{"compound": "Bi2GeS4", "space_group": "R-3m", "system": "Ge 3d5/2 core level", "method": "HSE06 hybrid DFT", "binding energy from the valence band top [eV]": 29.19}
{"compound": "SrAl₄O₇", "space_group": "C2/c", "system": "Al 2p3/2 core level", "method": "HSE06 hybrid DFT", "binding energy from the valence band top [eV]": 71.14}
{"compound": "stibioclaudetite (SbAsO3)", "space_group": "P21/c", "system": "O 1s core level, reference: IrO2, in space group 136", "method": "r2SCAN meta-GGA", "binding energy from the valence band top [eV]": 529.00, "binding energy shift [eV]": -1.00, "initial state part of the shift [eV]": -2.45, "screening part of the shift [eV]": 1.44}
{"compound": "orthorhombic MgSiN2", "space_group": "Pna21", "system": "Mg 2p core level, reference: magnesium, in space group 194", "method": "r2SCAN meta-GGA", "binding energy from the valence band top [eV]": 48.16, "binding energy shift [eV]": -1.34, "initial state part of the shift [eV]": -3.14, "screening part of the shift [eV]": 1.81}
{"compound": "zinc-blende InSb", "space_group": "F4̄3m", "system": "Sb 3d core level, reference: antimony, in space group 166", "method": "r2SCAN meta-GGA", "binding energy from the valence band top [eV]": 527.48, "binding energy shift [eV]": -0.72, "initial state part of the shift [eV]": -1.01, "screening part of the shift [eV]": 0.29}
{"compound": "high-temperature tetragonal La₂NiO₄", "system": "O 1s core level", "method": "r2SCAN+U", "binding energy from the valence band top [eV]": 528.72}
{"compound": "InGa3As4", "space_group": "P-43m", "system": "In 3d core level, reference: indium, in space group 139", "method": "r2SCAN meta-GGA", "binding energy from the valence band top [eV]": 443.87, "binding energy shift [eV]": -0.03, "initial state part of the shift [eV]": -0.53, "screening part of the shift [eV]": 0.50}
{"compound": "orthorhombic GeS", "space_group": "Pnma", "system": "S 2p core level, reference: 2H-TaS2, in space group 194", "method": "r2SCAN meta-GGA", "binding energy from the valence band top [eV]": 161.47, "binding energy shift [eV]": 0.66, "initial state part of the shift [eV]": 0.54, "screening part of the shift [eV]": 0.12}
{"compound": "orthorhombic BeSiN₂", "space_group": "Pna2₁", "system": "Be 1s core level", "method": "HSE06 hybrid DFT", "binding energy from the valence band top [eV]": 109.81}
{"compound": "ordered In₁.₇₅Ga₀.₂₅O₃", "space_group": "C2/c", "system": "O 1s core level, reference: IrO2, in space group 136", "method": "r2SCAN meta-GGA", "binding energy from the valence band top [eV]": 527.96, "binding energy shift [eV]": -2.04, "initial state part of the shift [eV]": -3.37, "screening part of the shift [eV]": 1.34}
{"compound": "ordered Ga₀.₇₅Al₀.₂₅N", "space_group": "Cm", "system": "Ga 2p core level, reference: gallium, in space group 64", "method": "r2SCAN meta-GGA", "binding energy from the valence band top [eV]": 1115.52, "binding energy shift [eV]": -0.88, "initial state part of the shift [eV]": -2.41, "screening part of the shift [eV]": 1.53}
{"compound": "TaVO₅", "space_group": "Pnma", "system": "Ta 4f7/2 core level", "method": "HSE06 hybrid DFT", "binding energy from the valence band top [eV]": 22.82}
{"compound": "zinc-blende BP", "system": "P 2p3/2 core level", "method": "HSE06 hybrid DFT", "binding energy from the valence band top [eV]": 129.15}
{"compound": "BaTi₄O₉", "space_group": "Pmmn", "system": "Ba 3d5/2 core level", "method": "HSE06 hybrid DFT", "binding energy from the valence band top [eV]": 773.76}
{"compound": "thortveitite-type In₂Ge₂O₇", "space_group": "C2/m", "system": "O 1s core level, reference: IrO2, in space group 136", "method": "r2SCAN meta-GGA", "binding energy from the valence band top [eV]": 528.39, "binding energy shift [eV]": -1.61, "initial state part of the shift [eV]": -3.53, "screening part of the shift [eV]": 1.92}
{"compound": "cubic Cu₃B₇O₁₃Cl", "system": "Cu 2p3/2 core level", "method": "HSE06 hybrid DFT", "binding energy from the valence band top [eV]": 929.32}